Calculated properties

Formula & Space group & Case & Theory & Remark & Result \\
\hline
Ba$_{2}$BiO$_{4}$ & I4/mmm, #139 & - & DFT-r2SCAN & - & VLT (10 nm film) 95 %; width of the energy range where the principal components of Re ε differ in sign 1.25 eV; mean imaginary part of the interband dielectric function from 800 to 2500 nm 0.00 \\
Ca$_{2}$Rh$_{4}$GeAs$_{3}$ & P-4m2, #115 & - & DFT-r2SCAN & - & As 4s orbital occupancy per atom 1.6; As 4s-band center vs. E$_{F}$ (occupied states) -12.13 eV; As 4p orbital occupancy per atom 3.7; As 4p-band center vs. E$_{F}$ (occupied states) -4.41 eV \\
Rh6PtCu & C2/m & - & DFT-r2SCAN & - & imaginary part of the interband dielectric function at 3 eV 15; imaginary part of the interband dielectric function at 5 eV 4.1 \\
C15 YNi$_{2}$ & - & - & DFT-r2SCAN & - & mass per unit volume 7.58 g/cm^3; energy above the convex hull of competing phases 5 meV atom⁻¹; cohesion energy 4.83 eV per atom; density of states at the Fermi level 0.39 per eV per atom \\
Ca$_{2}$MgCu$_{2}$ & C2/c, #15 & - & DFT-r2SCAN & - & bulk elastic modulus 42 GPa \\
Hg2P2O7·2H2O & P-1 & S on O's site, site 2i at 0.16 0.76 0.02, in equilibrium with the phases into which the crystal would decompose & r²SCAN with HSE06 band edges & further charges may be stable & formation energy at the VBM for charge state +1 4.13 eV; formation energy at the VBM for charge state 0 5.01 eV \\
Li3CuAl2O4F2 & P63/mmc & - & DFT-HSE06 & - & calculated smallest valence-to-conduction band separation at the same k-point 4.16 eV \\
TiPd$_{6}$Zn$_{5}$ & P2/m, #10 & - & DFT-r2SCAN & - & DOS at the Fermi level 0.34 per eV per atom \\